SevenNet-l3i5+D3(BJ) (machine-learned potential) predicts that tetragonal lanthanum tantalate (LaTaO4) (No. 115) (remark: doubtful) has a unit cell volume (6 atoms) of 67.60 Å³.

PBE predicts that rhombohedral TiNbCN (No. 160) has a volume of the unit cell (hexagonal axes) of 126.1 Å³ and a number of atoms in the cell of 12.

r2SCAN predicts that ScMoB3 (I41/amd) has a cell volume of 396.8 Å³, a number of atoms in the cell of 40 and a volume per atom of 9.920 Å³.

LDA gives rhombohedral aluminum indium nitride (AlInN2) (No. 166) a unit cell volume (hexagonal axes) of 122.4 Å³ and a number of formula units Z of 3.

PBEsol gives triclinic KScTeSe (No. 1) a cell volume V (12 atoms) of 339.7 Å³ and a volume per atom of 28.31 Å³.

PBEsol+D3(BJ) gives hexagonal AlGa2B3N3As3 (No. 189) a unit cell volume of 180.5 Å³ and a number of formula units Z of 1.

r2SCAN predicts that ferroelectric tin thiohypodiphosphate has a unit-cell volume of 493.6 Å³ and a number of atoms in the cell of 20.

SevenNet-l3i5 (machine-learned potential) predicts that rhombohedral zinc indium gallium oxide (Zn3InGaO6) (No. 160) has a cell volume (hexagonal axes, 33 atoms) of 405.5 Å³.

PBEsol gives Ta4AlC3 (P63/mmc) a unit cell volume (Z = 2) of 201.6 Å³.

PBEsol predicts that tetragonal tin zinc sulfide (SnZnS2) (No. 123) has a cell volume V (4 atoms) of 79.20 Å³.

r2SCAN+rVV10 predicts that Ag16Cd7Ge8TaTe8Se24 (Cm) has a cell volume V (128 atoms) of 3498 Å³.

r2SCAN predicts that monoclinic Sc-Mg-Hf-Zr compound ScMgHfZr3 (No. 11) has a cell volume (12 atoms) of 282.4 Å³.